Computed values

Sr2UVS6 in P-1 was studied in r2SCAN meta-GGA, where its principal EFG component Vzz at the Sr site equals -3.49 ×10²¹ V/m², its ηQ(Sr) equals 0.56, its Sr quadrupolar coupling constant CQ (absolute value) equals 25.7 MHz, its maximum strontium nuclear quadrupole resonance (NQR) frequency equals 4.18 MHz, its principal EFG component Vzz at the V site equals 5.43 ×10²¹ V/m² and its ηQ(V) equals 0.85. A (210) slab of perovskite SrRhO₃ in No. 62 was studied in r2SCAN meta-GGA, where its surface energy equals 1.29 J/m2.